Computed values

formula	symmetry	functional	result
BaMg2RuGa	P4/mmm	r2SCAN meta-GGA	quadrupole coupling size (Mg) 16.6 MHz; highest NQR line (Mg) 4.93 MHz; field gradient Vzz (Ru) -3.93 ×10²¹ V/m²; field gradient's asymmetry (Ru) 0.00; quadrupole coupling size (Ru) 43.7 MHz; highest NQR line (Ru) 13.1 MHz
ScTi2N2	Immm	r2SCAN meta-GGA	quadrupole coupling size (Ti) 25.5 MHz; highest NQR line (Ti) 5.28 MHz; field gradient Vzz (N) -0.76 ×10²¹ V/m²; field gradient's asymmetry (N) 0.42; quadrupole coupling size (N) 0.376 MHz; highest NQR line (N) 0.322 MHz